First-principles data

1. NdBr3 [Cmcm], electrons: r2SCAN with spin–orbit coupling thermopower S with 1e+18 carriers/cm³ at 300 K -507 μV/K, thermopower S with 1e+19 carriers/cm³ at 300 K -310 μV/K, thermopower S with 1e+20 carriers/cm³ at 300 K -131 μV/K, thermopower S with 1e+21 carriers/cm³ at 300 K -35 μV/K